Calculated properties

[DFT (r2SCAN)] Ti5Si3B (No. 193), spin-orbit: if heavy: resistivity at 300 K of a square wire 8 nm wide in r2SCAN, with any correction for spin-orbit coupling = 54.0 μΩ cm